Calculated properties

* GaSBr (Amm2): r²SCAN+D3(BJ) conventional cell volume 169.8 Å³, number of atoms in the cell 6
* SrNd2Cu2O6 (I4/mmm): r²SCAN unit cell volume 284.7 Å³, number of atoms in the cell 22, volume per atom 12.94 Å³
* Tb2ErNi2 (C2/m): r²SCAN unit cell volume 442.8 Å³, number of atoms in the cell 20
* Na4Pd2O (Pmma): r²SCAN cell volume V (Z = 2) 244.4 Å³, volume per atom 17.46 Å³
* Mn4Fe3Co8Ge (Pm-3m): r²SCAN volume of the unit cell (16 atoms) 184.0 Å³
* Sc2ZnAl (Cmmm): SOGGA unit-cell volume (Z = 2) 146.7 Å³
* CaZn2Bi2 (P-3m1): PBEsol cell volume V (Z = 1) 133.4 Å³
* m-HfO2: HSE06 volume of the unit cell 137.5 Å³, number of formula units Z 4
* La6As2S (C2/m): PBEsol volume of the conventional unit cell (Z = 2) 519.1 Å³
* LaAu2ZnGa (I-4m2): vdW-DF-cx (remark: doubtful: it relaxed to a cell whose proportions differ from the given one's by over 8%) unit cell volume (Z = 2) 206.5 Å³
* Hf3Zr2SSe9 (P3m1): LDA unit cell volume 347.3 Å³, number of atoms in the cell 15
* CrN (P-62m): PBEsol volume of the unit cell (Z = 3) 51.52 Å³
* TaMoN2 (P3m1): r²SCAN volume of the unit cell (8 atoms) 83.39 Å³
* HfSn3S8 (P2): PET-OMAD-S (machine-learned potential) volume of the conventional unit cell 262.1 Å³, number of atoms in the cell 12
* TiSnO4 (I-4m2): PBEsol cell volume V (Z = 2) 152.3 Å³
* LiSbS2 (P4/mmm): revTPSS unit-cell volume (4 atoms) 79.07 Å³, volume per atom 19.77 Å³
* Cd6Te3S2Se (Cm): PBEsol unit cell volume (Z = 2) 715.4 Å³
* Mg3Au8 (C2/m): r²SCAN conventional cell volume (22 atoms) 380.6 Å³, volume per atom 17.30 Å³
* Ru2Pd4NiPtGe4 (I-42m): vdW-DF3-opt1 volume of the unit cell (24 atoms) 358.8 Å³
* SnSe (Pnma): vdW-DF-cx volume of the unit cell (8 atoms) 208.2 Å³
* cotunnite-type CaH2 (Pnma): vdW-DF-cx cell volume 138.7 Å³, number of formula units Z 4, volume per atom 11.56 Å³
* BaSnN3 (Pm-3m): MACE-MPA-0 (machine-learned potential) unit cell volume 84.36 Å³, number of atoms in the cell 5
* CH5Br3SZn (P1): r²SCAN+rVV10 conventional cell volume 781.4 Å³, number of formula units Z 4
* VCo7 (Fm-3m): r²SCAN unit cell volume (32 atoms) 352.6 Å³
* Hf2SiGe (Pmmm): r²SCAN conventional cell volume 73.08 Å³, number of atoms in the cell 4
* CrAl2Ga2 (Fmmm): r²SCAN unit cell volume (Z = 4) 355.9 Å³
* WTeO6 (P-3): PBEsol conventional cell volume 296.1 Å³, number of formula units Z 3
* Pb4CdS3Te2 (C2/m): PBEsol volume of the conventional unit cell (Z = 2) 543.8 Å³
* Y4AlGe3 (Pmm2): r²SCAN cell volume V 186.2 Å³, number of formula units Z 1
* YCo(BO3)2 (R-3): PBE unit cell volume (hexagonal axes) 298.8 Å³, number of formula units Z 3, volume per atom 9.960 Å³
* layered LiCoO2: PBEsol+U volume of the unit cell (hexagonal axes) 94.01 Å³, number of formula units Z 3
* Ba2UZnO6 (Fm-3m): PBEsol volume of the conventional unit cell (40 atoms) 581.5 Å³